HSE gives the triclinic Cu2ZnSnSe3S (1-10) surface [P1] (CuSe termination above ZnSe, from the bulk band edges) a surface EA of 5.25 eV.

r2SCAN+rVV10 predicts that the (001) surface of C12H10Cl3N2Sb [P-1] (ending in Cl over H2Cl, from the bulk band edges) has a surface EA of 4.21 eV.

r²SCAN gives the chalcopyrite AIS (101) surface [I-42d] (Ag termination above S, from the bulk band edges) a surface EA of 5.00 eV.

r²SCAN gives the (110) surface of CaIn2SnBi2 [Pmc21] (4.2 Å film) a surface EA of 3.89 eV.

r²SCAN gives the trigonal ZnMnS2 (10-10) surface [P3m1] (ZnS termination above MnS, from the bulk band edges) a surface EA of 3.65 eV.

r2SCAN+rVV10 predicts that the monoclinic C12H8AgN2O4 (010) surface [P2_1/c] (H (out of CH) termination above N, half a layer of C, O (out of CO), H, half a layer of C, C (out of CO), half a layer of C, C, C (out of CH) and H, from the bulk band edges) has a surface EA of 5.68 eV.

GGA-PBEsol predicts that a two-dimensional (2D) nanosheet of CaTlBr3 has an EA of 2.60 eV.

r²SCAN predicts that the orthorhombic KGeON (120) surface [Pca2_1] (K (out of KGe) termination above O, N, Ge (out of KGe) and K, from the bulk band edges) has a surface EA of 0.64 eV.

r2SCAN+U gives the monoclinic Ca2NbMoO6 (100) surface [C2/m] (2 O termination above NbMo, from the bulk band edges) a surface EA of 2.59 eV.

HSE gives the orthorhombic Cs2LiVO4 (110) surface [Cmc2_1] (Cs termination above O and O, from the bulk band edges) a surface EA of 0.10 eV.

r²SCAN gives the (010) surface of Ba2RuOF6 [Cc] (ending in F over F and Ba, from the bulk band edges) a surface EA of 5.30 eV.

DFT-LDA predicts that the (100) surface of GeSi3 [Pmmn] (11.7 Å film, hydrogen-capped) has a surface EA of 3.79 eV.